Calculated properties

[PBE+D3(BJ)] GaS (space group No. 187): volume of the conventional unit cell (Z = 4) = 173.4 Å³
[BEEF-vdW] Ta₃NbTe₈ (space group No. 166): unit cell volume (hexagonal axes, 36 atoms) = 1033 Å³